DFT results

bromine on the (111) silicon face of zinc-blende SiC with −2.05% applied strain | GGA-PBEsol (remark: counted from the hydrogen-terminated face) | added surface stress -11.1 N/m